SnY12Zn6 (Im-3), recoil-free γ-ray resonance absorption by tin-119 / r2SCAN meta-GGA / isomer shift against CaSnO3 or SnO2 (Sn): 1.64 mm/s / quadrupole splitting (Sn): 0.00 mm/s
Bi2SnSr (P4/mmm), recoil-free γ-ray resonance absorption by tin-119 / r2SCAN+rVV10 / isomer shift against CaSnO3 or SnO2 (Sn): 2.81 mm/s / quadrupole splitting (Sn): -0.84 mm/s / field gradient Vzz (Sn): 10.1 ×10²¹ V/m² / field gradient's asymmetry (Sn): 0.00
La3S6Sn (Cmc21), recoil-free γ-ray resonance absorption by tin-119 / r2SCAN+rVV10 / isomer shift against CaSnO3 or SnO2 (Sn): 2.32 mm/s / quadrupole splitting (Sn): -0.39 mm/s / field gradient Vzz (Sn): 4.09 ×10²¹ V/m² / field gradient's asymmetry (Sn): 0.94
Sr11Al4Sn3 (Fm-3m), 119Sn Mössbauer spectrum / r2SCAN meta-GGA / isomer shift against CaSnO3 or SnO2 (Sn): 1.88 mm/s / quadrupole splitting (Sn): -0.58 mm/s / field gradient's asymmetry (Sn): 0.04
Ni2SnTe2 (P63/mmc), recoil-free γ-ray resonance absorption by tin-119 / r2SCAN+rVV10 / isomer shift against CaSnO3 or SnO2 (Sn): 1.95 mm/s / quadrupole splitting (Sn): -1.20 mm/s / field gradient Vzz (Sn): 14.5 ×10²¹ V/m² / field gradient's asymmetry (Sn): 0.00
Rh8Sn2Ti (Immm), recoil-free γ-ray resonance absorption by tin-119 / r2SCAN meta-GGA / isomer shift against CaSnO3 or SnO2 (Sn): 1.59 mm/s / quadrupole splitting (Sn): 0.90 mm/s / field gradient Vzz (Sn): -10.8 ×10²¹ V/m² / field gradient's asymmetry (Sn): 0.09
AlGa14Sn (P4/mmm), recoil-free γ-ray resonance absorption by tin-119 / r2SCAN meta-GGA / isomer shift against CaSnO3 or SnO2 (Sn): 2.58 mm/s / quadrupole splitting (Sn): -0.49 mm/s / field gradient Vzz (Sn): 5.86 ×10²¹ V/m² / field gradient's asymmetry (Sn): 0.00
CsS2SeSn (P-1), recoil-free γ-ray resonance absorption by tin-119 / r2SCAN+rVV10 / isomer shift against CaSnO3 or SnO2 (Sn): 1.27 mm/s / quadrupole splitting (Sn): 0.59 mm/s / field gradient Vzz (Sn): -6.89 ×10²¹ V/m² / field gradient's asymmetry (Sn): 0.50
CoO8Pa2Sn (Cmmm), recoil-free γ-ray resonance absorption by tin-119 / r2SCAN meta-GGA / isomer shift against CaSnO3 or SnO2 (Sn): 0.14 mm/s / quadrupole splitting (Sn): -0.57 mm/s / field gradient Vzz (Sn): 6.31 ×10²¹ V/m² / field gradient's asymmetry (Sn): 0.74
CdScSn (Cmmm), recoil-free γ-ray resonance absorption by tin-119 / r2SCAN meta-GGA / isomer shift against CaSnO3 or SnO2 (Sn): 2.02 mm/s / quadrupole splitting (Sn): -1.80 mm/s / field gradient Vzz (Sn): 20.9 ×10²¹ V/m² / field gradient's asymmetry (Sn): 0.46
Ge2Sn2Y5 (Cmce), recoil-free γ-ray resonance absorption by tin-119 / r2SCAN meta-GGA / isomer shift against CaSnO3 or SnO2 (Sn): 1.91 mm/s / quadrupole splitting (Sn): -1.17 mm/s / field gradient Vzz (Sn): 13.7 ×10²¹ V/m² / field gradient's asymmetry (Sn): 0.42
AgAu2Sn (Pmmn), recoil-free γ-ray resonance absorption by tin-119 / r2SCAN meta-GGA / isomer shift against CaSnO3 or SnO2 (Sn): 2.36 mm/s / quadrupole splitting (Sn): 0.44 mm/s / field gradient Vzz (Sn): -5.08 ×10²¹ V/m² / field gradient's asymmetry (Sn): 0.47
LaIr2Sn2 (I4/mmm), 119Sn Mössbauer spectrum / r2SCAN meta-GGA / isomer shift against CaSnO3 or SnO2 (Sn): 1.52 mm/s / quadrupole splitting (Sn): 0.40 mm/s / field gradient Vzz (Sn): -4.79 ×10²¹ V/m² / field gradient's asymmetry (Sn): 0.00
Rb3Sc3SnSe8 (R-3m), 119Sn Mössbauer spectrum / r2SCAN+rVV10 / isomer shift against CaSnO3 or SnO2 (Sn): 1.38 mm/s / quadrupole splitting (Sn): 0.14 mm/s / field gradient Vzz (Sn): -1.64 ×10²¹ V/m² / field gradient's asymmetry (Sn): 0.00
Zr2Cu2Sn (P4/mbm), 119Sn Mössbauer spectrum / r2SCAN meta-GGA / isomer shift against CaSnO3 or SnO2 (Sn): 1.45 mm/s / quadrupole splitting (Sn): -0.16 mm/s / field gradient Vzz (Sn): 1.95 ×10²¹ V/m² / field gradient's asymmetry (Sn): 0.00
KRbSSe2Sn (P-1), recoil-free γ-ray resonance absorption by tin-119 / r2SCAN+rVV10 / isomer shift against CaSnO3 or SnO2 (Sn): 1.45 mm/s / quadrupole splitting (Sn): 1.25 mm/s / field gradient Vzz (Sn): 13.1 ×10²¹ V/m² / field gradient's asymmetry (Sn): 1
Ag2BaMg2Sn2 (R-3m), recoil-free γ-ray resonance absorption by tin-119 / r2SCAN meta-GGA / isomer shift against CaSnO3 or SnO2 (Sn): 1.91 mm/s / quadrupole splitting (Sn): 0.19 mm/s / field gradient Vzz (Sn): -2.32 ×10²¹ V/m² / field gradient's asymmetry (Sn): 0.00
Rh2NiSn (I4/mmm), 119Sn Mössbauer spectrum / r2SCAN meta-GGA / isomer shift against CaSnO3 or SnO2 (Sn): 1.32 mm/s / quadrupole splitting (Sn): 0.34 mm/s / field gradient Vzz (Sn): -4.16 ×10²¹ V/m² / field gradient's asymmetry (Sn): 0.00